Computed values

Formula, Symmetry, Case, Method, Remark, Workfunction [eV]
cubic FeAl (1 1 0), "Pm-3m, no. 221", slab thickness = 10.1 Å, DFT (PBE), -, 4.4
orthorhombic Sn2WCrS8, "Pmm2, no. 25", "two-dimensional (2D) nanosheet, 2L", optB88-vdW, doubtful, 3.9